Computed values

Task: estimate the GGA-PBEsol result for InGa2P3 (R3).
Answer: unit cell volume (hexagonal axes) 783.6 Å³, number of formula units Z 6 and volume per atom 21.77 Å³

Q: What does MACE-MPA-0 (machine-learned potential) give for ZrPtSi2 (Pmma)?
A: The unit-cell volume is 132.3 Å³ and the number of atoms in the cell is 8.

Q: What does GFN1-xTB (tight binding) give for Ga3AlN4 (P3m1)?
A: The unit cell volume is 102.6 Å³ and the number of atoms in the cell is 8.

Q: What does r²SCAN give for Co2Ga2Se2S3 (C2)?
A: The cell volume (Z = 2) is 382.7 Å³.

Task: estimate the GGA-PBE result for V3AsN (Cmcm).
Answer: conventional cell volume 240.0 Å³ and number of atoms in the cell 20

Q: What does r²SCAN give for SrAl2Se4 (C2/c)?
A: The volume of the unit cell (Z = 4) is 781.5 Å³.

Task: estimate the PET-OMat-S (machine-learned potential) result for Hf2N2Se (P-3m1).
Answer: volume of the unit cell 75.58 Å³ and number of atoms in the cell 5

Q: What does r2SCAN+U+rVV10 give for Cu3MgFe2O8 (R-3m)?
A: The cell volume (hexagonal axes) is 423.4 Å³ and the number of formula units Z is 3.

Task: estimate the HSE result for MgGeS2 (P4/mmm).
Answer: conventional cell volume (Z = 1) 74.21 Å³

Q: What does r2SCAN+U give for Li4Ni3FeO8 (P-1)?
A: The cell volume (Z = 1) is 137.1 Å³.

Task: estimate the GGA-PBEsol result for Rb (Im-3m).
Answer: cell volume V (2 atoms) 172.1 Å³

Q: What does SOGGA give for Sc2IrNi3 (R-3m)?
A: The unit cell volume (hexagonal axes, Z = 3) is 249.6 Å³ and the volume per atom is 13.87 Å³.

Q: What does r²SCAN give for Hf4CuInC2 (P-6m2)?
A: The conventional cell volume (8 atoms) is 131.7 Å³.

Q: What does GGA-PBEsol give for SrMo2O4 (I41/amd)?
A: The cell volume V is 344.9 Å³ and the number of atoms in the cell is 28.

Q: What does HSE give for CaScCu2Si2 (P-3m1)?
A: The unit cell volume (6 atoms) is 107.1 Å³ and the volume per atom is 17.85 Å³.

Task: estimate the r²SCAN result for Ta4W3Mo4 (C2/m).
Answer: volume of the unit cell (22 atoms) 361.9 Å³ and volume per atom 16.45 Å³

Q: What does HSE give for pyrite-type silicon diphosphide (Pa-3)?
A: The volume of the conventional unit cell is 184.4 Å³ and the number of formula units Z is 4.

Task: estimate the GGA-PBEsol result for Zr3Mo3GaSn (R3).
Answer: cell volume V (hexagonal axes) 430.6 Å³ and number of atoms in the cell 24

Task: estimate the r²SCAN result for AgTaS3 (Cmcm).
Answer: unit-cell volume 372.4 Å³, number of atoms in the cell 20 and volume per atom 18.62 Å³

Q: What does GGA-PBE give for InAu7O4 (C2/m)?
A: The unit cell volume is 462.4 Å³ and the number of formula units Z is 2.

Task: estimate the r²SCAN result for Hf2MoCN2 (Imm2).
Answer: unit-cell volume 136.8 Å³, number of atoms in the cell 12 and volume per atom 11.40 Å³

Task: estimate the PET-OMat-S (machine-learned potential) result for CsSnClI2 (Pmmm).
Answer: unit cell volume (Z = 1) 220.4 Å³

Task: estimate the PET-OMat-S (machine-learned potential) result for La3CoGa3Sn2 (P-62m).
Answer: unit cell volume 221.7 Å³ and number of atoms in the cell 9

Task: estimate the r²SCAN result for Sc3BiAs2 (P-3m1).
Answer: unit-cell volume (6 atoms) 135.1 Å³

Task: estimate the RPBE result for CePt (Cmcm).
Answer: unit-cell volume 194.9 Å³ and number of atoms in the cell 8

Q: What does AM05 give for rock-salt strontium monoxide?
A: The cell volume is 136.6 Å³ and the number of atoms in the cell is 8.

Q: What does r2SCAN+U give for SrCrO4 (strontium chromate(VI)) (I41/a)?
A: The cell volume V is 331.9 Å³ and the number of atoms in the cell is 24.

Task: estimate the r2SCAN+rVV10 result for Na3Sm2SbTe6 (C2/m).
Answer: unit cell volume (Z = 2) 763.7 Å³ and volume per atom 31.82 Å³

Task: estimate the r2SCAN+U result for Mn2SnF12 (R-3).
Answer: cell volume (hexagonal axes, Z = 3) 592.6 Å³

Q: What does GGA-PBEsol give for Y3NS (C2/m)?
A: The cell volume V is 411.8 Å³ and the number of formula units Z is 4.

Task: estimate the mBEEF result for LiLuCl4 (I41/a).
Answer: unit cell volume 539.8 Å³ and number of formula units Z 4

Q: What does r²SCAN give for CdGeS3 (Cc)?
A: The unit cell volume is 465.0 Å³ and the number of atoms in the cell is 20.